* rhombohedral Ni3Cr2F12 (#148): PBE density 4.24 g/cm³, energy above competing phases 61 meV/atom, cohesive energy 4.23 eV/atom
* tetragonal ScNbAl2 (#139): PBE density 4.48 g/cm³, energy above competing phases 46 meV/atom, cohesive energy 4.85 eV/atom, states at Fermi level 0.57 per eV per atom
* tetragonal Gd2MgCu2 (#127): PBE density 6.94 g/cm³, energy above competing phases -16 meV/atom, cohesive energy 3.42 eV/atom, states at Fermi level 0.95 per eV per atom
* orthorhombic CsBr2Cl (#51): r²SCAN+rVV10 density 3.19 g/cm³, energy above competing phases 69 meV/atom, cohesive energy 2.42 eV/atom
* cubic PaNi4InH (#216): r2SCAN density 10.71 g/cm³, energy above competing phases 62 meV/atom, cohesive energy 4.53 eV/atom, states at Fermi level 0.50 per eV per atom
* monoclinic Cs2GeTeSe2 (#12): r2SCAN density 4.19 g/cm³, energy above competing phases 2 meV/atom, cohesive energy 3.08 eV/atom
* monoclinic BaSi3O7 (#5): r2SCAN density 3.62 g/cm³, energy above competing phases 81 meV/atom, cohesive energy 6.32 eV/atom
* rhombohedral Er5C2N2 (#166): r2SCAN density 9.53 g/cm³, energy above competing phases 12 meV/atom, states at Fermi level 0.18 per eV per atom